Simulation summary

We ran DFT-r2SCAN on MgHf2 [I4/mmm] and found that its hull distance is 18 meV/atom, its energy of cohesion is 4.80 eV per atom, its total DOS at the Fermi energy is 0.43 per eV per atom, its band-structure Sommerfeld coefficient γ_band is 3.03 mJ/(mol K²), its crystallographic density Dx is 9.31 g/cm³ and its SOC-corrected formation energy is 0.016 eV per atom.

We ran DFT-r2SCAN on Ta3V4Sn [P4/mmm] and found that its hull distance is 55 meV/atom, its energy of cohesion is 5.80 eV per atom, its total DOS at the Fermi energy is 0.61 per eV per atom, its band-structure Sommerfeld coefficient γ_band is 11.44 mJ/(mol K²), its crystallographic density Dx is 11.05 g/cm³ and its SOC-corrected formation energy is -0.081 eV per atom.

When Ni2PtZn2 [C2/m] is calculated with DFT-r2SCAN, the hull distance is 98 meV/atom, the energy of cohesion is 3.85 eV per atom, the total DOS at the Fermi energy is 0.66 per eV per atom, the band-structure Sommerfeld coefficient γ_band is 7.80 mJ/(mol K²), the crystallographic density Dx is 11.78 g/cm³ and the SOC-corrected formation energy is -0.258 eV per atom.

When Y3AuGa3Ge2 [P-62m] is calculated with DFT-r2SCAN, the hull distance is 67 meV/atom, the energy of cohesion is 4.31 eV per atom, the total DOS at the Fermi energy is 0.47 per eV per atom, the band-structure Sommerfeld coefficient γ_band is 9.99 mJ/(mol K²), the crystallographic density Dx is 7.40 g/cm³ and the SOC-corrected formation energy is -0.753 eV per atom.

When Mg3Pt12Sn [P4/mmm] is calculated with DFT-r2SCAN, the hull distance is 2 meV/atom, the energy of cohesion is 5.35 eV per atom, the total DOS at the Fermi energy is 0.79 per eV per atom, the band-structure Sommerfeld coefficient γ_band is 29.9 mJ/(mol K²), the crystallographic density Dx is 17.03 g/cm³ and the SOC-corrected formation energy is -0.535 eV per atom.

We ran DFT-r2SCAN on Hf4PtN2 [Cmcm] and found that its hull distance is 34 meV/atom, its energy of cohesion is 7.31 eV per atom, its total DOS at the Fermi energy is 0.43 per eV per atom, its band-structure Sommerfeld coefficient γ_band is 7.00 mJ/(mol K²), its crystallographic density Dx is 14.65 g/cm³ and its SOC-corrected formation energy is -1.489 eV per atom.

We ran DFT-r2SCAN on Y2Cu2Bi [P4/mbm] and found that its hull distance is 122 meV/atom, its energy of cohesion is 4.14 eV per atom, its total DOS at the Fermi energy is 0.43 per eV per atom, its band-structure Sommerfeld coefficient γ_band is 5.05 mJ/(mol K²), its crystallographic density Dx is 7.77 g/cm³ and its SOC-corrected formation energy is -0.454 eV per atom.

We ran DFT-r2SCAN on YVB4 [Pbam] and found that its hull distance is 0.0 meV/atom, its energy of cohesion is 6.36 eV per atom, its total DOS at the Fermi energy is 0.18 per eV per atom, its band-structure Sommerfeld coefficient γ_band is 2.46 mJ/(mol K²) and its crystallographic density Dx is 5.07 g/cm³.